formula, space group, system, theory, remark, volume [Å³ per atom]
ZrMoS4, #59, -, optB88-vdW, -, 20.1
La3NiCu, #12, -, r2SCAN, -, 27.1
In4PSb3, R3m, -, r2SCAN+SOC, -, 32.7
Nb4B2SnTe, #187, +1.2% strain applied along the [11-20] axis, HSE06, -, 16.4
ordered Sn0.2Si0.8, #44, -, PBEsol, -, 22.5
BaAgZnF7, #14, -, r2SCAN, -, 13.8
ordered Ge0.8Sn0.2Se0.4Te0.6, #160, -, PET-OMAD-S (machine-learned potential), -, 25.1
Cs2CoI5, #107, -, r2SCAN+U+rVV10, -, 44.9
NbCoNiAl, #216, +1% strain applied along the [111] axis, HSE06, doubtful, 13.5
TiMo, #65, -, r2SCAN, -, 16.0
HfZr2Cu, #123, -, r2SCAN, -, 20.0
TiW18O38, #143, -, r2SCAN, -, 10.9
CdAt3, #5, -, r2SCAN+rVV10, -, 43.9
Ta2CuPdAl2, C2/m, -, SevenNet-0 (machine-learned potential), -, 15.4
PuMnAl2, Cmcm, -, r2SCAN, -, 17.9
Y3VO5(OH)3, #11, -, r2SCAN+U, -, 10.8
CaMnO2, #59, at a pressure of 2 GPa, PBEsol, -, 11.9
V8Ni3Pd, C2/m, -, r2SCAN, -, 12.5
Cd2Zn2PS2Br, #4, -, r2SCANh, -, 24.1
Ni4SnSb12, #204, -, r2SCAN, -, 23.3
SnH4, #15, at a pressure of 2 GPa, PET-OMat-S+D3(BJ) (machine-learned potential), -, 11.6
BiAsO3, #9, -, r2SCAN+D4, -, 15.6
Na2CdO2, #14, -, r2SCAN, -, 15.2
ordered In0.2Ga0.4Al0.4P, #119, -, PBEsol, -, 21.2